Simulation summary

* monoclinic Nb₁₂WO₃₃, p-type conduction: HSE06 + SOC (remark: The holes are so heavy that they may hop rather than move in bands, which the calculation assumes) thermopower S with 1e+18 carriers/cm³ at 600 K 772 μV K⁻¹, thermopower S with 1e+19 carriers/cm³ at 600 K 574 μV K⁻¹, thermopower S with 1e+20 carriers/cm³ at 600 K 376 μV K⁻¹, thermopower S with 1e+21 carriers/cm³ at 600 K 186 μV K⁻¹
* hexagonal ScPdGa in P6̄m2: PBEsol electronic density of states near the Fermi level (within about 0.2 eV) 0.588 states/eV per atom, average band velocity magnitude at EF 4.422 10⁵ m/s, modulus of rigidity (Hill average) 42.16 GPa, polycrystalline Young's modulus (Hill) 112.4 GPa, stiffness matrix element C11 219.1 GPa, stiffness matrix element C12 131.2 GPa
* monoclinic HgSH in P2₁/c: r²SCAN+rVV10 NN H–S separation 1.35 angstrom, NN Hg–S separation 2.46 angstrom
* monoclinic MgAl₂GeO₆ in C2/c: HSE06 theoretical band gap 4.66 eV
* monoclinic Ba₂Sr₂BeO₅ in P2₁/m: r2SCAN heat of formation -2.84 eV/atom
* rhombohedral ordered Cs₀.₅Na₀.₅VCl₄ in R3̄: r²SCAN+U+rVV10 hole effective mass in the ab plane 17 m0, hole mass parallel to the c-axis 11 m0
* monoclinic BaIn₂F₈ in C2/m: r2SCAN rms vibrational amplitude of barium along a single axis at T = 298 K 0.085 angstrom, rms vibrational amplitude of indium along a single axis at T = 298 K 0.072 angstrom, rms vibrational amplitude of fluorine along a single axis at T = 298 K 0.101 angstrom
* tetragonal LiBa₂CuO₄ in P4/mmm: RPA@r²SCAN heat of formation -2.03 eV/atom
* orthorhombic BaFePtP₂ in F222, -3% uniaxial strain along [110]: HSE06 (remark: doubtful: it relaxed to a cell whose proportions differ from the given one's by over 8%) net spin moment 0.00 Bohr magnetons per atom
* rhombohedral Sr₂LaBiO₆ in R3̄: r2SCAN conduction-band effective mass 0.74 m0
* tetragonal Ca₂MgPd₄Ga₃ in P4̄m2: r2SCAN real relative permittivity (n² − k²) at 633 nm -13, imaginary permittivity ε″ at 633 nm 13
* monoclinic Sc₂Au₆In in C2/m: r2SCAN absorption cross section per particle volume (C_abs/V) for a small sphere immersed in water, 400 to 700 nm 16 μm²/μm³, absorption cross section per particle volume (C_abs/V) for a small sphere immersed in water, 700 to 1350 nm 5.9 μm²/μm³
* tetragonal Sc₂CuIn in P4/mmm: r2SCAN Drude plasma energy ħΩ_p 4.08 eV, root mean square (RMS) electron velocity on the Fermi surface 4.50 ×10⁵ m/s, ρλ 13.6 ×10⁻¹⁶ Ω m², minimum unscreened plasma frequency 3.65 eV, maximum plasma frequency 4.28 eV, resistivity–mean free path product along the best axis 12.5 ×10⁻¹⁶ Ω m²
* trigonal ordered Ba₀.₅Sr₀.₅PdP in P3̄m1, sulfur at the phosphorus position, 1 in 8: r2SCAN (remark: doubtful) electronic density of states near the Fermi level (within about 0.4 eV) 0.474 states/eV per atom
* orthorhombic FrGaO₂ in Ima2: r²SCAN shifted to the HSE06 gap long-wavelength refractive index 1.83, ε_inf 3.36, refractive index at a wavelength of 589 nm 1.86, Δn (long-wavelength limit) 0.007, birefringence Δn at 589 nm 0.007, νd 40
* monoclinic Cu₂SiTe₃ in Cm, Cm order: r2SCAN heat of formation -0.04 eV/atom
* NiCo2AsO6 in R3: r²SCAN+U energy separation to the next valence band of the same spin 0.00 eV
* orthorhombic Na₂LuWO₄(PO₄) in Ibca: r2SCAN electron density-of-states effective mass 4.9 m0, effective density of states for electrons at T = 300 K 2.7e+20 per cm³, energy offset of the second conduction band from the first 0.00 eV, valence-band hole effective mass 9.9 m0, hole DOS mass mdh 11 m0, 300 K effective density of valence-band states NV 8.9e+20 per cm³
* cubic ytterbium monotelluride (YbTe) in Fm3̄m: SCAN incompressibility 41 GPa [lab value: bulk modulus = 46 GPa (298 K)]
* Al4As3Sb in Pmm2: PBEsol lowest Γ-point phonon frequency excluding acoustic modes (imaginary reported as negative) 64.55 cm^-1
* silicon (Si), tin on a lattice site paired with tellurium on a lattice site: HSE06 pair binding energy (> 0 is attractive) for p-type limit, EF = Ev 0.18 eV, pair binding energy (> 0 is attractive) for EF = Ev + Eg/2 0.18 eV, pair binding energy (> 0 is attractive) for n-type limit, EF = Ec 0.13 eV, pair binding energy (> 0 is attractive) for neutral pair from neutral constituents 0.13 eV
* orthorhombic Nb₅Ni in Cmmm: r2SCAN lowest Γ-point phonon frequency excluding acoustic modes (imaginary reported as negative) 92.82 cm^-1
* rhombohedral PdGa₁₂Al₆ in R3̄: r2SCAN free-carrier plasma energy without interband screening 5.06 eV, minimum Drude plasma frequency over polarization directions 4.82 eV, lowest plasmon frequency 13.91 eV, localized surface plasmon resonance quality factor −ε1/ε2 at 633 nm 0.93, percentage of solar radiation absorbed by an opaque slab 20 %, VLT (10 nm film) 11 %
* rhombohedral VS₂H in R3m, on the lattice of NbS2H: HSE06+D3(BJ) stiffness matrix element C33 28.96 GPa, polycrystalline Poisson's ratio ν (Hill average) 0.165
* orthorhombic GaNb₂S₄ in Imm2: r2SCAN mean ε2 over 800–2500 nm (interband only, no Drude term) 3.1
* monoclinic KAgSe₂ in C2/c: r²SCAN+rVV10 hull distance 22 meV per atom, cohesive energy Ec 3.00 eV/atom, ρ 4.77 g/cm^3
* orthorhombic Lu₂HfO₅ in Cmcm: PET-MAD-S 1.6 (machine-learned potential) lowest Γ-point phonon frequency excluding acoustic modes (imaginary reported as negative) 71.89 cm^-1, κl,avg (300 K) 8.101 W/m-K, mean phonon thermal conductivity κph at 300 K, excluding phonon-isotope scattering 8.109 W/m-K
* (1 1 2̄)-oriented monoclinic La₂Ti₂SiO₉ surface in C2/m, O termination above O and 2 O, from the bulk band edges: r2SCAN surface EA 3.66 eV
* tetragonal Mg₃₀NiAlO₃₂ in P4/mmm: r²SCAN+U 300 K effective density of valence-band states NV 8.2e+20 per cm³, energy separation to the next valence band of the same spin 1.06 eV, energy spacing ΔE between the α- and β-spin valence-band tops 1.00 eV
* monoclinic Y₆CS₅ in C2/m: r2SCAN density of states at the Fermi level 0.34 per eV per atom
* 6H-LiBa₃Ir₂O₉: HSE06 largest absolute integrated magnetization in any Ir atomic sphere 0.90 μB, largest absolute integrated magnetization in any O atomic sphere 0.30 μB
* orthorhombic SrCuScSeS₂ in Cmcm, p-type conduction: HSE06 + SOC thermopower S with 1e+18 carriers/cm³ at 600 K 595 μV K⁻¹, thermopower S with 1e+19 carriers/cm³ at 600 K 399 μV K⁻¹, thermopower S with 1e+20 carriers/cm³ at 600 K 222 μV K⁻¹, thermopower S with 1e+21 carriers/cm³ at 600 K 90 μV K⁻¹